Q: What does PBEsol+D3(BJ) give for NaAgN2O6 [R-3]?
A: The calculated band gap is 1.78 eV.

Q: What does r²SCAN give for PbSnF6 [R-3]?
A: The minimum tin–fluorine bond distance d_min is 1.98 Å and the minimum lead–fluorine bond distance d_min is 2.46 Å.

Q: What does SCAN give for Ca4Au [Pm-3m] (remark: doubtful: it includes the strain energy of another functional's geometry)?
A: The E_form is -0.43 eV per atom.

Q: What does r²SCAN give for Mo15S19 [P6_3/m]?
A: The hydrostatic bulk modulus is 54.1 GPa.

Q: What does r2SCAN+rVV10 with HSE06 band edges give for the germanium vacancy (VGe) in Ba2GeP2 [P2_1/c]?
A: The (+2/+1) defect level above the top of the valence band is 0.47 eV, the (+2/+1) defect level below the bottom of the conduction band is 0.47 eV, the (+1/0) defect level above the top of the valence band is 0.53 eV, the (+1/0) defect level below the bottom of the conduction band is 0.41 eV, the (0/−1) defect level above the top of the valence band is 0.79 eV and the (0/−1) defect level below the bottom of the conduction band is 0.15 eV.

Task: estimate the r2SCAN+D4 result for Na2Ga2OSe3 [C2].
Answer: min. optical phonon freq. at Γ (imag. as negative) 65.19 cm-1, average high-frequency dielectric constant 4.734 and n_avg (long-wavelength limit, mean over directions) 2.176

Q: What does r²SCAN give for the (201) surface of YbBr2 [Pnnm]?
A: The surface energy γ is 0.34 J/m².

Task: estimate the r²SCAN result for Gd3MnGaS7 [P6_3] (temperature: 300 K).
Answer: cubic-to-harmonic force ratio in percent at classical thermal displacements 17, percentage contribution of four-phonon processes to the scattering of heat-carrying phonons 5 and percentage contribution of tunneling to thermal conductivity 11